Crystal	Space group	System	Functional	Volume per atom [A^3/atom]
Fe3Pt4In	Pmmm	-	LDA	14
Cu4Zn2SiGeS4Te4	Amm2	-	r2SCAN	22
CsAgCuTaTe4	Ama2	-	r2SCAN	35
LaAuGa2Al4	P4/mmm	-	r2SCAN	19
Sr2Ga2Si	C2/m	-	r2SCAN	27
VAu4	C2/m	-	HSEsol	17
SrAg4P2	R-3m	-	PBEsol	19
MgHg4STe4	I-4m2	at 3 GPa	PET-OMat-S (machine-learned potential)	32